Computed values

* B2 CoGa in Pm-3m, Pb substituting for Ga, 1 in 16: SevenNet-l3i5 (machine-learned potential) substitution energy 2.36 eV
* ZnCuLa in No. 51: DFT (r2SCAN) elastic constant (C44) 15.2 GPa, elastic constant (C55) 19.1 GPa, elastic constant (C66) 13.4 GPa
* A15 vanadium-gallium, biaxial ε∥ = -1.5%, (001) plane: DFT (PBEsol) lowest optical phonon at the zone centre (negative if imaginary) 63.91 cm⁻¹
* Fe8MnY3 in No. 160: DFT (r2SCAN) states at the Fermi level 1.09 per eV per atom
* BiMoTi2Zr4 in No. 38: MACE-MPA-0 (machine-learned potential) volume 20.5 Å³/atom
* CuBaSeF (112) in No. 129: DFT (r2SCAN) surface energy 0.49 J/m2
* Zn4MgSe3Te2 in No. 160, biaxial ε∥ = +1%, (0001) plane: DFT (r2SCAN) theoretical band gap 1.15 eV
* NaSeO2Br in P21/m: DFT (r2SCAN) electrons per atom (filled shells, Se 4p) 2.1, band centre from the valence band top (filled shells, Se 4p) -5.62 eV, electrons per atom (filled shells, Br 4p) 5.7, band centre from the valence band top (filled shells, Br 4p) -0.77 eV, electrons per atom (filled shells, O 2p) 4.7, band centre from the valence band top (filled shells, O 2p) -3.66 eV
* m-zirconium oxide, Ca-Y pair (Ca_Zr–Y_Zr): hybrid DFT (HSE06) (remark: the host may rearrange around Ca_Zr–Y_Zr(0)) net spin moment (charge 0) 1 μB
* ErRbP2Se7 in No. 5: r²SCAN+rVV10 volume 30.0 Å³/atom
* FeRh4Ge3 in P4/mmm: DFT (r2SCAN) (remark: without LO-TO splitting) top optical phonon 219 cm-1
* Tl2Mn2Cl7 in C2/m: r²SCAN+U+rVV10 theoretical band gap 0.39 eV
* MoPt2-type VPt2 in Immm, -1% biaxial strain in the (001) plane: MEAM (force field) lowest optical phonon at the zone centre (negative if imaginary) 110.9 cm⁻¹
* AgTeF6 in No. 225: DFT (r2SCAN) volume 19.9 Å³/atom
* NiRh4Ir2Pt2 in C2/m: hybrid DFT (HSE06) theoretical band gap 0.00 eV
* a-Hf0.45Si0.34Al0.11Y0.1O1.9: r²SCAN+rVV10 (remark: a learned potential made the glass) harmonic heat capacity (100 K) 0.150 J/(g K), harmonic heat capacity (150 K) 0.227 J/(g K), harmonic heat capacity (200 K) 0.290 J/(g K), harmonic heat capacity (250 K) 0.339 J/(g K), harmonic heat capacity (300 K) 0.378 J/(g K), harmonic heat capacity (400 K) 0.431 J/(g K)